Crystal & Space group & Case & Theory & Result \\
\hline
Ta$_6$HfMg$_3$O$_{20}$ & Cmm2 & - & hybrid DFT (HSE06) & formation energy per atom -3.0 eV atom⁻¹ \\
CoBaSb$_2$ & Cmcm & - & r2SCAN+rVV10 & DOS at E$_F$ 0.49 per eV per atom \\
Bi2Se2S & R3m & V on Bi's site, site 3a at 0 0 0.2 & r2SCAN+rVV10 with HSE06 band edges & ZPL energy for electron capture by the +1 charge state 0.64 eV; d$_{FC}$ (electron capture, initial charge state +1) 0.30 eV; average phonon energy ⟨ħω⟩ for electron trapping at a defect of charge +1 31 meV; lower bound to the Huang-Rhys S factor for electron capture at a centre in charge state +1 9.6; classical barrier height E$_b$ for radiationless electron capture at defect charge +1 0.10 eV; PL peak position for radiative electron capture by the +1 charge state 0.35 eV \\
chromium arsenate & I4$_1$md & - & r2SCAN+U & Curie–Weiss temperature -68 K \\